Calculated properties

Calculations on columbite calcium metaniobate (300 K) with r2SCAN yield a heat-carrier mean free path (median) of 19 nm, a thermal-conductivity-weighted median phonon group velocity of 2.9 km/s and a median lifetime of heat-carrying phonons of 6.4 ps.